La1 O1 Se1 (Cmce, #64) by r²SCAN => volume of the conventional unit cell 504.2 Å³, number of atoms in the cell 24, volume per atom 21.01 Å³
Co1 Cu1 Ni2 (F-43m, #216) by GGA-PBE => volume of the conventional unit cell 179.5 Å³, number of formula units Z 4
C1 Nb6 (P-3m1, #164) by r²SCAN => volume of the conventional unit cell (7 atoms) 118.0 Å³
dihafnium nitride (P4_2/mnm, #136) by r2SCAN+rVV10 => volume of the conventional unit cell 91.44 Å³, number of formula units Z 2
ScHfRhZn (P4mm) by GGA-PBEsol => volume of the conventional unit cell (4 atoms) 68.58 Å³
perovskite barium zirconium trisulfide by PET-OMat-S (machine-learned potential) => volume of the conventional unit cell (20 atoms) 508.1 Å³, volume per atom 25.41 Å³
Cd2 Te3 Zn1 (P3m1, #156) by r²SCAN => volume of the conventional unit cell (Z = 1) 197.8 Å³
Cs1 F5 Sn2 (Imm2, #44) by r2SCAN+rVV10 => volume of the conventional unit cell 310.6 Å³, number of atoms in the cell 16
Ca1 Co1 La2 Sr1 (P4/mmm, #123) by r²SCAN => volume of the conventional unit cell 181.2 Å³, number of atoms in the cell 5, volume per atom 36.24 Å³
K3BrI2 (P-3m1) by HSE => volume of the conventional unit cell (Z = 1) 255.7 Å³
ScOI (P4/nmm) by r2SCAN+D4 => volume of the conventional unit cell (6 atoms) 126.4 Å³
tungsten(IV) sulfide (P4_2/mnm, #136) by GGA-PBEsol => volume of the conventional unit cell (Z = 2) 107.9 Å³